Computed values

[HISS] Pb2Zn3STe4 in R3m: volume of the conventional unit cell (hexagonal axes, 30 atoms) = 972.8 Å³
[r²SCAN] BaBi2Al2O7 in R32: volume of the conventional unit cell (hexagonal axes, Z = 3) = 638.6 Å³